r2SCAN run on TaNbC [P3m1] finished: cell volume V (Z = 1) = 41.88 Å³
r2SCAN+rVV10 run on SrSnS2 [Pmn21, no. 31] finished: cell volume (Z = 2) = 209.6 Å³
PBEsol run on germanium [P43212, no. 96] finished: unit cell volume (12 atoms) = 245.3 Å³
r2SCAN run on Ti3Mn [Pm-3m] (remark: doubtful) finished: unit cell volume = 67.91 Å³, number of atoms in the cell = 4